DFT results

Task: estimate the r2SCAN+rVV10 result for C14H14S2 [P21, no. 4].
Answer: electron effective mass along the b axis 5.7 mₑ, electron mass 5° off the [101] direction 17 mₑ and electron m* at 29° relative to the a axis 24 mₑ

Task: estimate the r2SCAN+rVV10 result for PaS2Br2 [C2/m].
Answer: electron effective mass along the b axis 2.0 mₑ, electron m* (∥ a) 2.4 mₑ and me* (⊥ ab) 7.9 mₑ

Task: estimate the r²SCAN result for Na6WP4 [P63mc, no. 186].
Answer: me* in the ab plane 3.7 mₑ and electron effective mass along c 1.2 mₑ

Task: estimate the r2SCAN+rVV10 result for C34H30N4O12 [P-1, no. 2].
Answer: electron m* (∥ a) 2.9 mₑ

Q: What does r²SCAN give for praseodymium cuprate [Cmce, no. 64]?
A: The electron m* (∥ a) is 1.1 mₑ and the electron effective mass along c is 1.3 mₑ.

Task: estimate the r2SCAN+rVV10 result for C8H17N5O5Zn [C2].
Answer: electron effective mass along c 5.8 mₑ

Q: What does r2SCAN+rVV10 give for ZrSe2IBr [P-1, no. 2]?
A: The electron mass 4° off the [1−11] direction is 1.8 mₑ, the electron mass 13° off the [1−1−1] direction is 2.5 mₑ and the electron mass 12° off the [11−1] direction is 10 mₑ.

Q: What does r²SCAN give for Tl6UO12 [R-3, no. 148]?
A: The me* in the ab plane is 0.38 mₑ and the electron effective mass along c is 0.28 mₑ.

Task: estimate the r2SCAN+rVV10 result for ordered BaSe0.75S0.25 [Cmmm, no. 65].
Answer: electron effective mass along c 0.42 mₑ, electron m* (∥ a) 0.43 mₑ and electron effective mass along the b axis 0.43 mₑ

Task: estimate the r2SCAN+rVV10 result for MnPSe3 [R-3].
Answer: me* in the ab plane 0.73 mₑ

Q: What does r2SCAN+U give for La4MgTi3O12 [P-1, no. 2]?
A: The effective mass of electrons (26° from the normal to the a–c plane) is 3.6 mₑ, the electron mass 14° off the [011] direction is 4.6 mₑ and the electron m* at 17° relative to the a axis is 8.6 mₑ.

Q: What does r2SCAN+U give for Ba4UTi3O12 [I4/mmm, no. 139]?
A: The me* in the ab plane is 2.4 mₑ and the electron effective mass along c is 0.89 mₑ.

Task: estimate the r2SCAN+rVV10 result for TlGdTe2 [R-3m, no. 166].
Answer: me* in the ab plane 0.64 mₑ and electron effective mass along c 5.0 mₑ

Task: estimate the r2SCAN+rVV10 result for C14H15NO [P-1, no. 2].
Answer: electron m* at 2° relative to the a axis 1.9 mₑ, electron mass 10° off the [011] direction 4.0 mₑ and electron mass 6° off the [01−1] direction 37 mₑ

Q: What does r2SCAN+U give for GdMo5O8 [P21/c, no. 14]?
A: The electron effective mass along the b axis is 6.7 mₑ, the electron mass 3° off the [10−1] direction is 9.6 mₑ and the electron mass 10° off the [101] direction is 12 mₑ.

Task: estimate the r²SCAN result for BaCa2MoN4 [Pbca, no. 61].
Answer: electron m* (∥ a) 0.97 mₑ, electron effective mass along c 1.9 mₑ and electron effective mass along the b axis 8.2 mₑ

Q: What does r2SCAN+rVV10 give for C21H30AuF6Sb [R3]?
A: The me* in the ab plane is 2.9 mₑ and the electron effective mass along c is 3.8 mₑ.

Task: estimate the r2SCAN+rVV10 result for Rb3CeSc2Se6 [C2/m].
Answer: electron effective mass along the b axis 0.78 mₑ, effective mass of conduction electrons along a direction inclined 4° to the reciprocal lattice vector a* 0.82 mₑ and electron effective mass at 4° from the c axis 1.0 mₑ

Q: What does r2SCAN+rVV10 give for CsCdInCl6 [P312, no. 149]?
A: The me* in the ab plane is 0.77 mₑ and the electron effective mass along c is 0.75 mₑ.

Q: What does r²SCAN give for sodium aurate [Cmcm, no. 63]?
A: The electron effective mass along c is 0.47 mₑ, the electron effective mass along the b axis is 0.82 mₑ and the electron m* (∥ a) is 3.2 mₑ.

Task: estimate the r²SCAN result for AlCmO3 [R-3c].
Answer: me* in the ab plane 18 mₑ and electron effective mass along c 10 mₑ

Q: What does r2SCAN+U give for Rb3MoF7 [Cm, no. 8]?
A: The electron effective mass along the b axis is 3.8 mₑ and the electron effective mass me* at 8° from the (001) normal is 19 mₑ.

Task: estimate the r²SCAN result for K3Sc2US6 [C2/m, no. 12].
Answer: electron effective mass along the b axis 0.58 mₑ, electron m* at 6° relative to the a axis 0.65 mₑ and electron effective mass me* at 6° from the (001) normal 1.1 mₑ

Q: What does r²SCAN give for Ba3Ir2H12 [P-3m1, no. 164]?
A: The me* in the ab plane is 1.2 mₑ and the electron effective mass along c is 1.2 mₑ.

Q: What does r²SCAN give for Ba2UN3 [Cmme, no. 67]?
A: The electron effective mass along the b axis is 0.76 mₑ, the electron effective mass along c is 0.99 mₑ and the electron m* (∥ a) is 2.5 mₑ.

Task: estimate the r2SCAN+rVV10 result for C16H10N2OS [P-1, no. 2].
Answer: effective mass of conduction electrons along a direction inclined 6° to the reciprocal lattice vector a* 8.9 mₑ

Task: estimate the r2SCAN+rVV10 result for RbCuThTe3 [Cmcm].
Answer: electron m* (∥ a) 0.43 mₑ, electron effective mass along the b axis 1.3 mₑ and electron effective mass along c 1.5 mₑ

Task: estimate the r2SCAN+rVV10 result for Sb2Se2BrCl [P3m1, no. 156].
Answer: me* in the ab plane 0.25 mₑ and electron effective mass along c 1.6 mₑ

Q: What does r²SCAN give for ErScO2Se [P21/m, no. 11]?
A: The electron effective mass at 9° from the c axis is 0.60 mₑ, the effective mass of conduction electrons along a direction inclined 9° to the reciprocal lattice vector a* is 0.98 mₑ and the electron effective mass along the b axis is 1.1 mₑ.

Q: What does r2SCAN+rVV10 give for RaB2H6 [R3m, no. 160]?
A: The me* in the ab plane is 0.67 mₑ and the electron effective mass along c is 5.0 mₑ.

Q: What does r²SCAN give for RbNaSiF6 [P312]?
A: The me* in the ab plane is 0.62 mₑ and the electron effective mass along c is 0.64 mₑ.

Q: What does r2SCAN+rVV10 give for C8H12BGaIN4S2 [C2/m, no. 12]?
A: The electron effective mass at 8° from the c axis is 0.82 mₑ, the electron effective mass along the b axis is 1.1 mₑ and the effective mass of conduction electrons along a direction inclined 8° to the reciprocal lattice vector a* is 1.5 mₑ.